Simulation summary

Compound & Symmetry & Theory & Remark & Result \\
\hline
HfOCl2 & Immm & r2SCAN+rVV10 & - & conventional cell volume 172.2 Å³; number of formula units Z 2 \\
Pb2SBr2 & R-3m & r2SCAN+rVV10 & - & conventional cell volume (hexagonal axes, 15 atoms) 469.9 Å³; volume per atom 31.32 Å³ \\
PdNiGeSi & Pm & PET-OMat-S (machine-learned potential) & - & conventional cell volume 114.6 Å³; number of atoms in the cell 8 \\
Sb3Al3PAs5 & P3m1 & DFT-PBE & - & conventional cell volume (Z = 1) 346.4 Å³ \\
WNi3 & R-3m & DFT (r2SCAN) & - & conventional cell volume (hexagonal axes, 12 atoms) 141.3 Å³ \\
NS2 & P42nm & rev-vdW-DF2 & - & conventional cell volume (24 atoms) 467.1 Å³; volume per atom 19.46 Å³ \\
ZrSiC2 & P3m1 & DFT (r2SCAN) & - & conventional cell volume 53.46 Å³; number of formula units Z 1 \\
Sb(BF4)F4 & P21/c & r2SCAN+rVV10 & - & conventional cell volume 499.6 Å³; number of formula units Z 4 \\
BaPbF2Br2 & P4mm & DFT (r2SCAN) & - & conventional cell volume (Z = 1) 142.9 Å³ \\
TaNi2Cu & P4/mmm & OFR2 & - & conventional cell volume (4 atoms) 49.98 Å³ \\
Zr3NiRh2Ga3 & P-62m & DFT (r2SCAN) & - & conventional cell volume (Z = 1) 148.2 Å³ \\
hcp metallic silver & P63/mmc & DFT (LDA) & - & conventional cell volume 32.71 Å³; number of atoms in the cell 2 \\
MgZnSi2Sb4 & I-4 & DFT-PBEsol & - & conventional cell volume 457.8 Å³; number of formula units Z 2; volume per atom 28.61 Å³ \\
MoWSi4 & Cmmm & DFT-PBEsol & - & conventional cell volume 160.4 Å³; number of atoms in the cell 12; volume per atom 13.37 Å³ \\
CuZn2AlTe4 & Pmn21 & DFT (r2SCAN) & - & conventional cell volume 447.8 Å³; number of formula units Z 2 \\
BaScIn2O6 & R-3 & MACE-MPA-0 (machine-learned potential) & - & conventional cell volume (hexagonal axes, 30 atoms) 485.8 Å³ \\
MnCo & P-6m2 & WC & - & conventional cell volume (2 atoms) 20.19 Å³ \\
Al5As3S3 & Pc & r2SCAN+rVV10 & - & conventional cell volume 496.1 Å³; number of formula units Z 2 \\
Ca3FeO6 & R-3 & DFT (r2SCAN) & - & conventional cell volume (hexagonal axes) 789.6 Å³; number of atoms in the cell 60 \\
CdI2-type TiCl2 & P-3m1 & DFT (r2SCAN) & it relaxed far from the starting structure & conventional cell volume 149.0 Å³; number of atoms in the cell 3 \\
C10H6Cl2N2O4 & P-1 & r2SCAN+D4 & - & conventional cell volume (24 atoms) 277.8 Å³; volume per atom 11.58 Å³ \\
Nb3SI4Br3 & P3m1 & r2SCAN+rVV10 & - & conventional cell volume (Z = 1) 315.6 Å³ \\
beta-K2Hg3Sn2S8 & - & PET-OMat-S (machine-learned potential) & - & conventional cell volume (30 atoms) 898.3 Å³ \\
beta-cristobalite silicon(IV) oxide & I-42d & DFT (LDA) & - & conventional cell volume 176.0 Å³; number of atoms in the cell 12; volume per atom 14.67 Å³ \\
CdSe & C2 & DFT-PBEsol & - & conventional cell volume (Z = 6) 299.7 Å³ \\
KFeAs2O7 & P-1 & r2SCAN+rVV10 & - & conventional cell volume (Z = 4) 611.2 Å³ \\
shcherbinaite (divanadium pentoxide) & - & MACE-MPA-0+D3(BJ) (machine-learned potential) & - & conventional cell volume 183.1 Å³; number of atoms in the cell 14 \\
Fe3N2 & Pnma & DFT-PBEsol & - & conventional cell volume (Z = 4) 164.3 Å³ \\
CaCo2GeO6 & R-3 & r2SCAN+rVV10 & - & conventional cell volume (hexagonal axes) 338.4 Å³; number of atoms in the cell 30 \\
La3MnO6 & Cmc21 & r2SCAN+U & - & conventional cell volume (40 atoms) 637.6 Å³ \\
Fe2Ir & C2/m & DFT (r2SCAN) & - & conventional cell volume (Z = 4) 154.4 Å³ \\
MgZnGe & F-43m & DFT (r2SCAN) & - & conventional cell volume (Z = 4) 222.1 Å³; volume per atom 18.51 Å³ \\